First-principles data

When CaBi₄S₇ (Cm, no. 8) is calculated with r²SCAN, the RI for light linearly polarised in the direction θ = 34° (from z), φ = 0° (from x) is 2.933, the RI for light linearly polarised in the direction θ = 56° (from z), φ = 180° (from x) is 3.203 and the nb is 3.391. We ran r²SCAN on CaTiTeO₆ (P312, no. 149) and found that its refractive index for light polarized perpendicular to the c axis is 2.082 and its nc is 1.752. Measurements on Ca3SiO5 (R3m) find a refractive index of 1.722 (hexagonal, at 589 nm, in the basal plane) and a refractive index of 1.718 (hatrurite, at 589 nm, along c). When rhombohedral Ca3SiO5 (R3m) is calculated with r²SCAN, the refractive index for light polarized perpendicular to the c axis is 1.743 and the nc is 1.744. When CdBeTe₂ (I4̄2d, no. 122) is calculated with r2SCAN and r2SCAN+rVV10, the refractive index for light polarized perpendicular to the c axis is 2.745 and the nc is 2.652.